Computed values

PScY [I4/mmm]
functional: r2SCAN
wavelength (dip in reflectance): 480 nm
reflectance (dip in reflectance): 32 %